Computed values

With DFT-r2SCAN, we obtain for BaNbS3 (space group P63/mmc) an orbital-resolved DOS at EF for Ba 5d (eV⁻¹ per Ba atom) of 0.12, an orbital-resolved DOS at EF for Nb 4d (eV⁻¹ per Nb atom) of 0.79 and an orbital-resolved DOS at EF for S 3p (eV⁻¹ per S atom) of 0.12.